orthorhombic In₄Se₃ (Pnnm, no. 58), excess electron self-trapped as a small polaron | r2SCAN+rVV10 (remark: no self-trapped carrier was found) | trapping energy: 0.00 eV
monoclinic V₂O₃(SeO₃)₂ (P2₁/c, no. 14), hole trapped by its own lattice distortion | r2SCAN+rVV10 | trapping energy: 0.55 eV | level above valence band: 1.79 eV | distortion energy: 1.24 eV
monoclinic Li₂SnSe₃ (Cc, no. 9), hole trapped by its own lattice distortion | r2SCAN+rVV10 | trapping energy: 0.15 eV | level above valence band: 1.05 eV | distortion energy: 0.90 eV | hopping barrier: 0.11 eV
tetragonal AgMg₂AlTe₄ (I4̄2m, no. 121), excess electron self-trapped as a small polaron | r2SCAN+rVV10 (remark: no self-trapped carrier was found) | trapping energy: 0.00 eV
In2(CN2)3 (R-3c), self-trapped electron | r2SCAN meta-GGA (remark: no self-trapped carrier was found) | trapping energy: 0.00 eV
tetragonal Mg₂HgCdS₄ (I4̄2m, no. 121), hole trapped by its own lattice distortion | r2SCAN meta-GGA | trapping energy: 0.03 eV | level above valence band: 0.89 eV | distortion energy: 0.86 eV
rhombohedral K₃Au₃Sb₂ (R3̄m, no. 166), excess electron self-trapped as a small polaron | r2SCAN+rVV10 (remark: no self-trapped carrier was found) | trapping energy: 0.00 eV
tetragonal HgP₂ (P4₃2₁2, no. 96), excess electron self-trapped as a small polaron | r2SCAN meta-GGA (remark: no self-trapped carrier was found) | trapping energy: 0.00 eV
tetragonal BaSr₂AlO₄F (I4/mcm, no. 140), hole trapped by its own lattice distortion | r2SCAN meta-GGA | trapping energy: 0.69 eV | level above valence band: 1.96 eV | distortion energy: 1.27 eV
brookite TiO2 (Pbca), self-trapped hole | r2SCAN meta-GGA | trapping energy: 0.23 eV | level above valence band: 1.12 eV | distortion energy: 0.89 eV | hopping barrier: 0.09 eV
orthorhombic SrLaInO₄ (Pca2₁, no. 29), excess electron self-trapped as a small polaron | r2SCAN meta-GGA (remark: no self-trapped carrier was found) | trapping energy: 0.00 eV
monoclinic Ga₂Si₂O₇ (P2₁/c, no. 14), hole trapped by its own lattice distortion | r2SCAN meta-GGA | trapping energy: 1.10 eV | level above valence band: 2.64 eV | distortion energy: 1.54 eV
rhombohedral Na₃Ag₃W₂O₆F₆ (R3̄, no. 148), hole trapped by its own lattice distortion | r2SCAN meta-GGA | trapping energy: 0.71 eV | level above valence band: 1.50 eV | distortion energy: 0.79 eV
orthorhombic SrSc₂S₄ (Pnma, no. 62), excess electron self-trapped as a small polaron | r2SCAN meta-GGA (remark: no self-trapped carrier was found) | trapping energy: 0.00 eV
monoclinic Ba₃Sn₂P₄ (P2₁/c, no. 14), hole trapped by its own lattice distortion | r2SCAN+rVV10 (remark: no self-trapped carrier was found) | trapping energy: 0.00 eV
tetragonal La₂Ag₂O₂TeSe (P4mm, no. 99), hole trapped by its own lattice distortion | r2SCAN meta-GGA (remark: no self-trapped carrier was found) | trapping energy: 0.00 eV
monoclinic In₇GaO₁₂ (C2/c, no. 15), excess electron self-trapped as a small polaron | r2SCAN meta-GGA (remark: no self-trapped carrier was found) | trapping energy: 0.00 eV
orthorhombic Ag₂SnTe₂S (Cmc2₁, no. 36), hole trapped by its own lattice distortion | r2SCAN+rVV10 (remark: no self-trapped carrier was found) | trapping energy: 0.00 eV
SrAu2SnSe4 (I222), self-trapped hole | r2SCAN+rVV10 (remark: no self-trapped carrier was found) | trapping energy: 0.00 eV
enstatite (MgSiO₃), excess electron self-trapped as a small polaron | r2SCAN meta-GGA | trapping energy: 0.42 eV | level below conduction band: 3.31 eV | distortion energy: 2.89 eV
Ga2Te5 (Cmc21), self-trapped hole | r2SCAN+rVV10 (remark: no self-trapped carrier was found) | trapping energy: 0.00 eV
triclinic C₃₂H₂₈F₆N₈O₄Zn (P1̄, no. 2), hole trapped by its own lattice distortion | r2SCAN+rVV10 | trapping energy: 0.46 eV | level above valence band: 1.06 eV | distortion energy: 0.60 eV
triclinic RbZn₂(HPO₄)(PO₄) (P1̄, no. 2), excess electron self-trapped as a small polaron | r2SCAN meta-GGA | trapping energy: 0.25 eV | level below conduction band: 2.48 eV | distortion energy: 2.23 eV
α-BaSn(PO₄)₂, hole trapped by its own lattice distortion | r2SCAN meta-GGA | trapping energy: 0.95 eV | level above valence band: 2.41 eV | distortion energy: 1.46 eV | hopping barrier: 0.35 eV
orthorhombic KCuZrS₃ (Cmcm, no. 63), hole trapped by its own lattice distortion | r2SCAN meta-GGA (remark: no self-trapped carrier was found) | trapping energy: 0.00 eV
wurtz-stannite Ag₂CdGeS₄, excess electron self-trapped as a small polaron | r2SCAN meta-GGA (remark: no self-trapped carrier was found) | trapping energy: 0.00 eV
tetragonal As₂O₅, excess electron self-trapped as a small polaron | r2SCAN meta-GGA (remark: no self-trapped carrier was found) | trapping energy: 0.00 eV
cubic RhPSe (P2₁3, no. 198), hole trapped by its own lattice distortion | r2SCAN meta-GGA (remark: no self-trapped carrier was found) | trapping energy: 0.00 eV
monoclinic Ge₂P₂S₆ (Pc, no. 7), excess electron self-trapped as a small polaron | r2SCAN+rVV10 | trapping energy: 0.19 eV | level below conduction band: 1.22 eV | distortion energy: 1.03 eV
β-RbNdMo₂O₈, excess electron self-trapped as a small polaron | r2SCAN meta-GGA | trapping energy: 0.72 eV | level below conduction band: 1.76 eV | distortion energy: 1.04 eV | hopping barrier: 0.31 eV
triclinic Sr₄Hf₃SnO₁₂ (P1̄, no. 2), hole trapped by its own lattice distortion | r2SCAN meta-GGA | trapping energy: 0.52 eV | level above valence band: 1.52 eV | distortion energy: 1.00 eV | hopping barrier: 0.16 eV
tetragonal AgGaGeS₄ (I4̄, no. 82), hole trapped by its own lattice distortion | r2SCAN meta-GGA | trapping energy: 0.06 eV | level above valence band: 0.45 eV | distortion energy: 0.39 eV